{"formula": "Cs4HClBr2", "sg": "P2/m, no. 10", "case": "iodine-on-bromine substitution (site 2 of 2), 1 out of 8", "xc": "PET-OMat-S+D3(BJ) (machine-learned potential)", "substitution energy [eV]": 0.5}